DFT results

Compound	Symmetry	System	Theory	Remark	Result
monoclinic HfO$_{2}$	-	$\mathrm{Si_{Hf}}$–$\mathrm{O_{i}}$ pair	HSE06	some electrons of Si_Hf–O_i(-4) may be the host's own; Si_Hf–O_i(-4) may not be converged	metastable transition level above valence band (-3/-4) 5.23 eV; metastable transition level below conduction band (-3/-4) 0.45 eV
zinc-blende CdTe	F-43m	Cl on Te's site next to a vacancy of Te	r²SCAN	-	metastable transition level above valence band (+3/+2) 0.73 eV